Simulation summary

Within MACE-MPA-0 (machine-learned potential), HfTaN [P4/nmm] is found to have a conventional cell volume (Z = 2) of 83.29 Å³.